Mg5Au4Sn (P4/mmm) by r2SCAN => permittivity at 633 nm (ε1) -26, permittivity at 633 nm (ε2) 11
Mo2O5 (Pmmn), at 300 K by r²SCAN+U+rVV10 => lattice thermal conductivity 11 W/(m K), isotopically pure lattice thermal conductivity 11 W/(m K), lattice thermal conductivity in 100 nm grains 6.9 W/(m K), lattice thermal diffusivity 4.8 mm²/s, isochoric heat capacity 2.24 MJ/(m³ K), heat capacity weighted anharmonic linewidth percent of frequency 1.3
rhombohedral Sc2MgGeP4 (R-3m, No. 166) by r²SCAN+rVV10 => volume 18.3 Å³/atom
orthorhombic Zr5CTe3 (Pnma, No. 62) by PBEsol => bulk modulus 90 GPa
TmN(100) covered by Ba3MgNb2O9(11-20) by r²SCAN+rVV10 => work of separation 0.98 J/m², shortest distance across 2.27 Å, interface dipole -0.23 eV
α-SnO (P4/nmm, No. 129), Va_O-Va_O complex by r2SCAN => binding energy (positive if they attract) (v_O(0) + v_O(+2) → v_O–v_O(+2)) 0.54 eV, binding energy (positive if they attract) (v_O(0) + v_O(0) → v_O–v_O(0)) 0.56 eV
trigonal FeNb2S4 (P-3m1, No. 164) by r²SCAN + SOC => orbital moments (spins along c, Nb) -0.002 μB, orbital moments (spins along a, Nb) 0.000 μB
Pb2CaAsBr2Cl (P4/mmm) by LDA (remark: without LO-TO splitting) => highest zone-center phonon 174 cm-1
triclinic Pr6Si4S17 (P-1, No. 2) by r2SCAN => electron effective mass 4.70 m_e
orthorhombic K2Cu(CO3)2 (Fdd2, No. 43), (010) face, outermost layer O, subsurface O, a half layer of C and KO, from the bulk band edges by r2SCAN => surface ionization energy 6.06 eV
tetragonal Mg2HgCdSe4 (I-42m, No. 121) by r²SCAN+rVV10 and r²SCAN => largest shear thickness coupling k2 3.7 %, largest clamped film e31f 0.31 C/m², largest harvesting figure 1.0 GPa
rhombohedral LaTa2O6 (R32, No. 155) by r2SCAN => formation energy -3.25 eV/atom
La2ONBr (C2/m) by r2SCAN => mean Bader charge (La) 1.94 e, mean Bader charge (O) -1.38 e, mean Bader charge (N) -1.69 e, mean Bader charge (Br) -0.81 e
trigonal LiGaP2Se6 (P-31c, No. 163) by r²SCAN+rVV10 => energy above hull 0.0 meV/atom, cohesive energy 3.29 eV/atom, density 4.42 g/cm³
Sr2Bi2O5 (P21/c) by r2SCAN => electron density of states mass 1.1 m_e, effective density of conduction states at 300 K 2.9e+19 per cm³, distance to the next conduction band 0.81 eV, hole mass 1.3 m_e, hole density of states mass 1.3 m_e, effective density of valence states at 300 K 3.6e+19 per cm³
orthorhombic Zn2CrN3 (Cmc2_1, No. 36), T/K = 300 by r2SCAN => cubic forces at classical thermal displacements percent of harmonic 18, four phonon percent of heat carrying phonons scattering 7, tunnelling percent of conductivity 1
monoclinic K2MnVBr6 (P2_1/c, No. 14) by r²SCAN+U+rVV10 => electron density of states mass 1.1 m_e, effective density of conduction states at 300 K 3.1e+19 per cm³, distance to the next conduction band of its spin 0.00 eV, distance to the conduction bottom of the other spin 0.60 eV, hole mass 4.1 m_e, hole density of states mass 4.3 m_e
orthorhombic CuNi2SeS2 (Cmc2_1, No. 36) by r2SCAN => states at the Fermi level 0.61 per eV per atom
tetragonal Ca2Zn3Ga5 (P-4m2, No. 115) by r²SCAN+rVV10 => magnetic moment 0.00 μB/atom
trigonal BaLaZn2Ge2 (P-3m1, No. 164) by r2SCAN => volume 25.3 Å³/atom
tetragonal BaLuF5 (P4/mmm, No. 123) by LDA => mean electronic relative permittivity 2.750, long-wavelength refractive index (mean over directions) 1.658, birefringence (extraordinary less ordinary index) -0.028
monoclinic PdGeAs4 (P2_1/c, No. 14) by r2SCAN => absorption of a small sphere in water (400 to 700 nm) 10 μm²/μm³, absorption of a small sphere in water (700 to 1350 nm) 3.1 μm²/μm³
MgCd3Ge2 (Pn-3m) by PET-OMat-S (machine-learned potential) => volume 23.6 Å³/atom
cubic MgLa2Al (Fm-3m, No. 225) by PET-OMAD-S (machine-learned potential) => volume 27.6 Å³/atom
rhombohedral Sc2GeS4 (R-3m, No. 166) by HLE17 => calculated band gap 0.00 eV
hexagonal Ag3Bi (P6_3/mmc, No. 194) by r2SCAN => permittivity at 633 nm (ε1) -10, permittivity at 633 nm (ε2) 20
monoclinic Ba2Ru2Si2C (C2/m, No. 12) by r2SCAN => electrons per atom (filled shells, C 2p) 3.1, band centre from the Fermi level (filled shells, C 2p) -3.75 eV
hexagonal Ti2RhAuAl2 (P-6m2, No. 187) by r2SCAN => log moment slope with log volume 2.29, hydrostatic bulk modulus 146 GPa
trigonal Ge3SiO8 (P3_221, No. 154) by r2SCAN => specific heat at 300 K 0.540 J/(g K)
FrAs2 (C2/m) by r²SCAN+rVV10 => electron density of states mass 0.35 m_e, effective density of conduction states at 300 K 5.1e+18 per cm³, distance to the next conduction band 0.34 eV, hole mass 0.87 m_e, hole density of states mass 1.5 m_e, effective density of valence states at 300 K 4.7e+19 per cm³
orthorhombic Nb5Pd (Cmmm, No. 65), -1% biaxial strain parallel to (010) by HSE06 (remark: without LO-TO splitting) => highest zone-center phonon 249 cm-1
orthorhombic Rb5GdO4 (Pmmn, No. 59) by r²SCAN+rVV10 => hole mass (along a) 2.6 m_e, hole mass (along c) 8.4 m_e, hole mass (along b) 9.8 m_e